[LDA] Al3 Ga1 P3 Sb1 (Pmm2): cell volume V = 174.5 Å³, number of formula units Z = 1, volume per atom = 21.81 Å³
[r2SCAN] Au1 F1 (I4_1/amd): cell volume = 307.2 Å³, number of atoms in the cell = 16
[PBEsol] MnP-type IrSi: unit cell volume (8 atoms) = 111.9 Å³
[r2SCAN] In1 Rh5 Sc4 (P4/mmm): unit cell volume (10 atoms) = 165.0 Å³
[HSE06] Li1 Na4 Se4 Tl1 (I222): conventional cell volume (20 atoms) = 515.0 Å³
[r2SCAN+rVV10] HfGeS (P4/nmm): cell volume = 103.2 Å³, number of atoms in the cell = 6, volume per atom = 17.20 Å³
[r2SCAN+rVV10] SrTeO4 (Pbcn): unit cell volume (Z = 4) = 365.5 Å³
[MACE-MPA-0 (machine-learned potential)] Ba1 O8 S1 Se1 Sr1 (P3m1): cell volume (Z = 1) = 222.3 Å³
[PET-OMat-S (machine-learned potential)] Co6 Mo1 Nb1 (P4/mmm): unit cell volume (8 atoms) = 94.31 Å³, volume per atom = 11.79 Å³
[MACE-MPA-0 (machine-learned potential)] O1 Si1 Sn3 (Cmcm) (remark: doubtful: it relaxed to a cell whose proportions differ from the given one's by over 8%): volume of the conventional unit cell (20 atoms) = 410.5 Å³
[r2SCAN] BaNbF6 (P-1): unit-cell volume (Z = 1) = 117.8 Å³
[r2SCAN] Fe1 P1 Ta4 (P4/mcc): volume of the conventional unit cell = 187.3 Å³, number of atoms in the cell = 12
[r2SCAN] CaCuH (Cmcm): unit cell volume = 195.1 Å³, number of formula units Z = 4, volume per atom = 16.26 Å³
[r2SCAN] Mg1 Ni1 Rh1 Sn1 (F-43m): conventional cell volume = 240.5 Å³, number of formula units Z = 4
[HSEsol] Fe1 Li24 Nb7 O32 (R3m): volume of the unit cell (hexagonal axes) = 1705 Å³, number of atoms in the cell = 192
[r2SCAN] Fe1 Mo1 Y1 (R-3m): unit cell volume (hexagonal axes) = 991.4 Å³, number of atoms in the cell = 54
[r2SCAN+D3(BJ)] Cl5 Cs2 Ge1 I1 (I4mm): unit cell volume = 576.4 Å³, number of formula units Z = 2
[PBEsol] cubic InP (F-43m): unit cell volume (Z = 4) = 202.6 Å³, volume per atom = 25.33 Å³
[PBE] In2 P1 Sb1 (P-4m2): unit cell volume (4 atoms) = 123.7 Å³, volume per atom = 30.93 Å³
[PBE+D3(BJ)] Hf1 S4 Zr1 (P-3m1): unit-cell volume = 130.6 Å³, number of formula units Z = 1
[r2SCAN] Cu1 Ga1 O8 Rb1 Sb2 (P4_2/m): unit cell volume = 655.7 Å³, number of atoms in the cell = 52
[r2SCAN] Mn5Fe (P-3m1): volume of the conventional unit cell (Z = 1) = 81.60 Å³
[revTPSS] Au1 O2 Sc1 (P6_3/mmc): unit cell volume = 111.5 Å³, number of formula units Z = 2
[PBE] orthorhombic NiGe: unit cell volume (8 atoms) = 109.9 Å³, volume per atom = 13.74 Å³